r²SCAN gives Mg$_4$GaBi$_2$ (P1) an average volume per atom of 25 Å³ per atom. r²SCAN gives Mg2Ag5Ga4 (Immm) an average volume per atom of 19 Å³ per atom. r²SCAN predicts that YScPt$_2$Ga$_2$ (P$\bar{3}$m1) has an average volume per atom of 19 Å³ per atom. rev-vdW-DF2 gives HfS$_2$O$_6$ (P$\bar{3}$m1) (remark: doubtful: two programs disagree under rev-vdW-DF2) an average volume per atom of 15 Å³ per atom. TM predicts that MgCdTe$_2$ (Pm) has an average volume per atom of 34 Å³ per atom. rev-vdW-DF2 predicts that Bi$_3$SeS$_2$ (P$\bar{3}$m1) has an average volume per atom of 28 Å³ per atom. OFR2 predicts that PdCu$_4$Sb (F$\bar{4}$3m) (at 8 GPa) has an average volume per atom of 13 Å³ per atom. r²SCAN+rVV10 gives CsCu2PuCl8 (P-3m1) an average volume per atom of 32 Å³ per atom.